First-principles data

crystal; symmetry; case; method; result
NbTa2Mo3; Amm2; -; PET-OMAD-S (machine-learned potential); frequency of the lowest Γ-point optical mode (negative values denote imaginary frequencies) 112.6 cm-1
MgY2GeN4; I-42m; -; PBEsol; "frequency of the lowest Γ-point optical mode (negative values denote imaginary frequencies) 163.3 cm-1; mean clamped-ion dielectric constant 6.346; long-wavelength refractive index n∞ averaged over polarisation directions 2.519; optical birefringence (extraordinary minus ordinary) 0.049"
CsNO2; Imm2; -; SevenNet-0 (machine-learned potential); frequency of the lowest Γ-point optical mode (negative values denote imaginary frequencies) 79.36 cm-1
ordered In0.8Ga0.2P0.6As0.4; R3m; -; PET-MAD-S 1.6 (machine-learned potential); frequency of the lowest Γ-point optical mode (negative values denote imaginary frequencies) 34.31 cm-1
Cd7S3SeTe3; R3m; -; SevenNet-0 (machine-learned potential); frequency of the lowest Γ-point optical mode (negative values denote imaginary frequencies) -26.27 cm-1
CaAl2Se4; Cccm; -; MACE-MPA-0 (machine-learned potential); frequency of the lowest Γ-point optical mode (negative values denote imaginary frequencies) 30.19 cm-1
Zn3InAlS6; R3m; constrained to the Zn3GaAlS6 lattice; r²SCAN+D3(BJ); frequency of the lowest Γ-point optical mode (negative values denote imaginary frequencies) 34.64 cm-1
HfTiMnAu; P4mm; -; r2SCAN; frequency of the lowest Γ-point optical mode (negative values denote imaginary frequencies) 79.90 cm-1
NaBaLaCl6; P3; -; r2SCAN; frequency of the lowest Γ-point optical mode (negative values denote imaginary frequencies) 68.02 cm-1
RbLaHgBr6; P312; pressure: 1 GPa; SevenNet-0 (machine-learned potential); frequency of the lowest Γ-point optical mode (negative values denote imaginary frequencies) 18.04 cm-1
Cr3Ge; Pm-3n; biaxial ε∥ = -3%, (001) plane; HSE06; frequency of the lowest Γ-point optical mode (negative values denote imaginary frequencies) 156.4 cm-1
MgPtIn; I4mm; -; PBEsol; frequency of the lowest Γ-point optical mode (negative values denote imaginary frequencies) 109.9 cm-1